Calculated properties

compound & space group & system & theory & remark & result \\
\hline
TiNb5N6 & P-62m & - & PET-OMat-S (machine-learned potential) & - & lowest optical phonon frequency at Γ (imaginary shown as negative) 182.1 cm-1 \\
YVS4 & P-1 & - & r²SCAN+D3(BJ) & - & lowest optical phonon frequency at Γ (imaginary shown as negative) 80.63 cm-1 \\
HfTiMoPd & P4mm & - & PBEsol & - & lowest optical phonon frequency at Γ (imaginary shown as negative) 103.1 cm-1 \\
Na2HgSnCl6 & R3 & - & PET-MAD-S 1.6 (machine-learned potential) & - & lowest optical phonon frequency at Γ (imaginary shown as negative) 43.01 cm-1 \\
S & Cmme & - & HSE06+D3 & - & lowest optical phonon frequency at Γ (imaginary shown as negative) -34.83 cm-1 \\
SrNiSi2 & R-3m & - & r²SCAN & - & lowest optical phonon frequency at Γ (imaginary shown as negative) 126.2 cm-1; phonon-limited in-plane resistivity ρ_ab at 300 K 12.65 μΩ-cm; e-ph resistivity at 300 K (I ∥ c) 29.68 μΩ-cm; electron-phonon coupling constant λ 0.277; electronic mean free path at T = 300 K 11.58 nm \\
Fr4AuBr3 & Cmmm & - & HSE06 & - & lowest optical phonon frequency at Γ (imaginary shown as negative) 19.37 cm-1 \\
delta-Pd2Al3 & - & -1% isotropic strain within the (11-20) plane & PBEsol & - & lowest optical phonon frequency at Γ (imaginary shown as negative) 147.3 cm-1 \\
ordered Ge0.5Si0.5O2 & I41md & - & r²SCAN & - & lowest optical phonon frequency at Γ (imaginary shown as negative) 199.3 cm-1; direction-averaged optical dielectric constant 3.599; directionally averaged long-wavelength refractive index 1.897; birefringence n_∥ − n_⊥ relative to the optic axis 0.070 \\
AgSnSb & F-43m & uniaxial strain ε = +2.25% along [001] & PBEsol & doubtful & lowest optical phonon frequency at Γ (imaginary shown as negative) 59.98 cm-1 \\
MoPd2 & Immm & - & PET-MAD-S 1.6 (machine-learned potential) & - & lowest optical phonon frequency at Γ (imaginary shown as negative) 134.3 cm-1 \\
SnSb2Te4 & R-3m & - & BEEF-vdW & - & lowest optical phonon frequency at Γ (imaginary shown as negative) 29.73 cm-1 \\